First-principles data

Crystal  Symmetry  Functional  Result
tetragonal Zn2Ru2NdB  P4/mmm  PBE  theoretical density 8.33 g/cc; energy relative to competing phases -16 meV/atom; density of states at the Fermi level 0.53 per eV per atom
tetragonal Pb3Na  I4/mmm  r2SCAN  theoretical density 9.10 g/cc; E_coh per atom 2.54 eV per atom; density of states at the Fermi level 0.41 per eV per atom
orthorhombic GdBa2NaS4  Fmm2  r2SCAN  theoretical density 4.15 g/cc; energy relative to competing phases 101 meV/atom; E_coh per atom 4.79 eV per atom
rhombohedral silver chromium diselenide  R3m  r2SCAN  theoretical density 6.23 g/cc; energy relative to competing phases -9 meV/atom; E_coh per atom 3.43 eV per atom
rhombohedral Hg2TlSbTe4  R-3m  r2SCAN+rVV10  theoretical density 7.47 g/cc; energy relative to competing phases 37 meV/atom; E_coh per atom 2.25 eV per atom
orthorhombic Al2Be3Ni  Cmcm  PBEsol  theoretical density 3.75 g/cc; density of states at the Fermi level 0.18 per eV per atom
hexagonal Ir7Os2C  P-6m2  r2SCAN  theoretical density 21.62 g/cc; energy relative to competing phases 170 meV/atom; E_coh per atom 7.21 eV per atom; density of states at the Fermi level 0.79 per eV per atom
cubic RhLaTe  F-43m  r2SCAN  theoretical density 8.00 g/cc; energy relative to competing phases 23 meV/atom; E_coh per atom 5.14 eV per atom